[r2SCAN+rVV10 with HSE06 band edges] 1L-arsenene supported on Mo(100) (remark: the sheet didn't stay whole; this method failed a lab check: a barrier's change between two contacts, against spectra): electron barrier = 0.965 eV, hole barrier = 1.14 eV
[r2SCAN+rVV10 with HSE06 band edges] P63/mmc Ti2AlN(0001) on Pn-3m Cu2O(111) (remark: this method failed a lab check: a barrier's change between two metals on one substrate): electron barrier = 0.68 eV, hole barrier = 1.27 eV
[r2SCAN with hybrid band edges] amorphous Si3N4 on monolayer WS2 (remark: a learned potential made the glass; this method failed its lab check): electron barrier = 1.307 eV, hole barrier = 1.258 eV
[r2SCAN+rVV10 with HSE06 band edges] Sn(100) contact to RbGeI3(110) (remark: this method failed a lab check: a barrier's change between two metals on one substrate): electron barrier = 0.33 eV, hole barrier = 0.03 eV
[r2SCAN+rVV10 with HSE06 band edges] 1L-GeS supported on VS2 (remark: this method failed a lab check: a barrier's change between two contacts, against spectra): electron barrier = 2.09 eV, hole barrier = 0.314 eV
[r2SCAN+rVV10 with HSE06 band edges] TaNi2(001) contact to Ba3TiS5(001) (remark: this method failed a lab check: a barrier's change between two metals on one substrate): electron barrier = 0.58 eV, hole barrier = 1.62 eV
[r2SCAN+rVV10 with HSE06 band edges] Ag(100) contact to CaSb2O6(10-12) (remark: this method failed a lab check: a barrier's change between two metals on one substrate): electron barrier = 1.28 eV, hole barrier = 3.52 eV
[r2SCAN+rVV10 with HSE06 band edges] cubic NbN(100) contact to RbLaO2(0001) (remark: this method failed a lab check: a barrier's change between two metals on one substrate): electron barrier = 4.01 eV, hole barrier = 0.731 eV
[r2SCAN with hybrid band edges] 4H-SiC with an amorphous B0.9Ga0.1O1.5 overlayer (remark: a learned potential made the glass; this method failed a lab check: barrier for electrons): electron barrier = 2.274 eV
[r2SCAN with HSE06 band edges] Si(001)–SrSi interface, with segregated F (remark: this method failed its lab check): electron barrier = 0.56 eV, hole barrier = 0.56 eV
[r²SCAN] S on the shared Ge/Si sublattice at the interface of C49-TiSi2(010) with Si0.5Ge0.5(001), 1.62·10¹⁴ at./cm² (remark: a nearly equal site gives another shift; a lone dopant may differ; an idealized interface; this method failed its lab check): electron barrier = 0.34 eV, hole barrier = 0.25 eV
[r2SCAN with HSE06 band edges] Ge(110)–PtSn interface (remark: this method failed its lab check): electron barrier = 0.69 eV, hole barrier = -0.03 eV
[r2SCAN with HSE06 band edges] InP(001)–PdCoO2 interface (remark: this method failed a lab check: a barrier's change between two contacts on one III–V crystal; this method failed a lab check: a barrier's change between two nitrides or other such compounds on Si or Ge): electron barrier = -0.0834 eV, hole barrier = 1.42 eV
[r2SCAN+rVV10 with HSE06 band edges] In(101)–Ga2O3(010) (β-gallia structure) interface: electron barrier = 0.98 eV
[r2SCAN+rVV10 with HSE06 band edges] WN(0001) contact to Sr4P2O(001) (remark: this method failed a lab check: a barrier's change between two metals on one substrate): electron barrier = 0.266 eV, hole barrier = 1.64 eV
[r2SCAN with HSE06 band edges] BP(001)–Be interface (remark: this method failed a lab check: a barrier's change between two contacts on one III–V crystal; this method failed a lab check: a barrier's change between two nitrides or other such compounds on Si or Ge): electron barrier = 0.912 eV, hole barrier = 1.04 eV